Simulation summary

## SrPdBi (I41md)
r²SCAN+rVV10 results
C_abs/V of a small sphere in water (400–700 nm): 21 μm²/μm³
C_abs/V of a small sphere in water (700–1350 nm): 11 μm²/μm³